Simulation summary

cubic UV$_2$ in No. 227, neutral missing vanadium atom (Va$_{V}$), 24-site supercell, μ_V at the V-rich limit
functional: TM
remark: doubtful: the cell isn't fully relaxed
energy of formation: -0.47 eV

Bi2(SeO3)3 in P21/c, (100) surface, ending in O over Se
functional: DFT (r2SCAN)
perpendicular relaxation of the outermost oxygen atoms away from the slab's central plane: -0.07 Å

rhombohedral RaNi$_2$(AsO$_4$)$_2$ in No. 148
functional: r²SCAN+U
effective mass of electrons: 0.41 m_0

rhombohedral Ti$_4$C in No. 166
functional: DFT (r2SCAN)
ε$_2$^inter(3 eV): 16
ε$_2$^inter(5 eV): 6.5

orthorhombic SnSi$_2$Ge$_3$ (110) surface in No. 36, H-capped slab of thickness 7.9 Å
functional: hybrid DFT (HSE06)
remark: doubtful: it includes the strain energy of another functional's geometry
surface energy referenced to the bulk and molecular H$_2$: 0.185 J/m^2

trigonal MnBi$_2$O$_6$ in No. 162
functional: r²SCAN+rVV10
density of states within about 0.2 eV of the Fermi energy: 0.324 states/eV per atom
spin polarization ratio near the Fermi energy: -4.04 %
largest local magnetic moment (spin contribution): 2.948 Bohr magnetons

chalcopyrite CuGaTe2 in I-42d, Co substituting for Cu, 1 in 8
functional: DFT (r2SCAN)
lattice parameter along the a axis: 6.041 Å
cell parameter along the c axis: 11.99 Å
average distance from the impurity site to the 4 nearest atoms: 2.537 Å
relative variation of the volume per atom: 0.053 %

rhombohedral In$_5$N$_3$P$_2$ in No. 160
functional: DFT (r2SCAN)
lattice parameter along the a axis: 3.767 Å
cell parameter along the c axis: 47.02 Å
mass density: 5.844 g cm⁻³
⟨d$_{NN}$⟩: 2.261 Å

Sr2ScZn3Sn4 in P-4m2, 119Sn Mössbauer spectrum
functional: DFT (r2SCAN)
mean isomer shift δ with respect to CaSnO$_3$ or SnO$_2$: 2.03 mm/s

monoclinic C$_{13}$H$_{14}$Co in No. 7
functional: r²SCAN+rVV10
E$_{form}$: 0.01 eV per atom

Mg2Pt3Zn in P-3m1
functional: DFT (r2SCAN)
computed band gap: 0.00 eV

Bi4Se3S3 in Pmc21, F on S's site, site 2b at 0.5 0.45 0.27
functional: hybrid DFT (HSE06)
remark: further charges may be stable
charge-state transition level (1+/1-) referenced to the VBM: 1.59 eV
charge-state transition level (1+/1-) under the CBM: 0.09 eV

orthorhombic Li$_2$Mn$_2$Si$_2$O$_7$ (100) surface in No. 40
functional: r²SCAN+U+rVV10
specific surface energy: 0.74 J/m^2

Cu3TaSe2S2 in Cmm2
functional: GW (G0W0@r²SCAN)
quasiparticle residue at the top of the valence band: 0.73
CBM quasiparticle weight Z: 0.76

rhombohedral Mg$_2$Cd$_3$S$_4$Te in No. 160
functional: HISS
computed band gap: 1.58 eV

Ta5W2 in I4/mmm
functional: PET-OMat-S (machine-learned potential)
E$_{form}$: -0.04 eV per atom

trigonal Er$_2$O$_2$(CN$_2$) in No. 164
functional: optB86b-vdW
remark: 4f moments left out
magnetic moment: 0.00 Bohr magnetons per atom

amorphous Si91O9 at 2.335 g/cm³
functional: r²SCAN+rVV10
remark: a learned potential made the glass
specific heat capacity in the harmonic approximation at 100 K: 0.298 J g⁻¹ K⁻¹
specific heat capacity in the harmonic approximation at 150 K: 0.464 J g⁻¹ K⁻¹
specific heat capacity in the harmonic approximation at 200 K: 0.586 J g⁻¹ K⁻¹
specific heat capacity in the harmonic approximation at 250 K: 0.670 J g⁻¹ K⁻¹
specific heat capacity in the harmonic approximation at room temperature: 0.729 J g⁻¹ K⁻¹
specific heat capacity in the harmonic approximation at 400 K: 0.800 J g⁻¹ K⁻¹

trigonal MgPd$_2$Al$_2$ in No. 164
functional: DFT (r2SCAN)
wavelength of the reflectance dip: 520 nm
dip reflectance: 39 %

Sr2PdPuO6 in R-3
functional: r²SCAN+U
saturation magnetic polarisation J$_s$: 0.34 T

monoclinic HfVSi$_2$O$_7$ in No. 5
functional: r²SCAN + SOC
V orbital moment for magnetization along the b axis: -0.031 Bohr magnetons

double perovskite Ca₂CoReO₆
functional: r²SCAN+U
first-order pressure coefficient of the electronic gap: -2.3 meV/GPa
computed volumetric deformation potential of the energy gap: 0.35 eV
computed rate of change of the minimum vertical gap with the natural logarithm of volume: 0.80 eV
normalized volume derivative of the magnetic moment, (V/M)(dM/dV): 0.24
modulus of hydrostatic compression: 151 GPa

LaIr3Rh2 in P6/mmm
functional: PET-OMat-S (machine-learned potential)
bulk elastic modulus: 194 GPa

monoclinic Na$_3$Tl$_2$TaSe$_6$ in No. 12
functional: r²SCAN+rVV10
ε$_2$^inter(0.5 eV): 66
ε$_2$^inter(0.75 eV): 14
ε$_2$^inter(1 eV): 4.9
ε$_2$^inter(1.25 eV): 4.6
ε$_2$^inter(1.5 eV): 5.8
ε$_2$^inter(2 eV): 4.0

rhombohedral CsSn$_2$(AsO$_4$)$_3$ in No. 167
functional: hybrid DFT (HSE06)
computed band gap: 4.25 eV

trigonal Ni$_2$PtAl$_3$ in No. 164
functional: DFT (r2SCAN)
free-carrier plasma frequency: 6.58 eV
root mean square (RMS) electron velocity on the Fermi surface: 7.44 ×10⁵ m/s
product of resistivity and mean free path: 8.74 ×10⁻¹⁶ Ω m²
ħω_p,min: 6.40 eV
maximum plasma frequency: 6.66 eV
product of bulk resistivity and mean free path (ρ$_{0λ}$) along the optimal axis: 8.56 ×10⁻¹⁶ Ω m²

triclinic Zr$_6$IrN in No. 2
functional: DFT (r2SCAN)
elastic constant C$_{44}$: 71.1 GPa
elastic constant C$_{55}$: 64.2 GPa
elastic constant C$_{66}$: 35.1 GPa
elastic constant C$_{14}$: -0.1 GPa
elastic constant C$_{15}$: 8.8 GPa
elastic constant C$_{16}$: 12.0 GPa

triclinic C$_6$H$_7$N$_5$O$_4$S in No. 2
functional: r²SCAN+rVV10
elastic constant C$_{45}$: 9.4 GPa
elastic constant C$_{46}$: 7.5 GPa
elastic constant C$_{56}$: 4.5 GPa

Yb8CoBi3N3 in P4/mmm
functional: r²SCAN+rVV10
volume per atom: 20.8 A^3/atom

R-3 ZnGeO3(0001) on P-3m1 HfS2(0001)
functional: r²SCAN+rVV10
interfacial work of separation: 0.48 J/m^2
shortest interatomic distance across the interface: 2.56 Å
interface dipole potential step ΔV: 0.66 eV

Fe5AlSi4 in P4/mmm
functional: r²SCAN+DMFT at 600 K with a fixed double counting
magnetic-ion share of the DMFT DOS at the gap edge where that share is smaller (0 if gapless or if a wide band sets the gap): 0.00 %
mean persistent Fe moment (DMFT): 0.00 Bohr magnetons

orthorhombic UO$_2$Br (010) surface in No. 63, Br-terminated, with UO beneath
functional: r²SCAN+rVV10
specific surface energy: 0.12 J/m^2